{"formula": "GdInSe2", "sg": "R-3m", "xc": "MACE-MPA-0 (machine-learned potential)", "volume of the unit cell (hexagonal axes) [Å³]": 358.1, "number of formula units Z": 3, "volume per atom [Å³]": 29.84}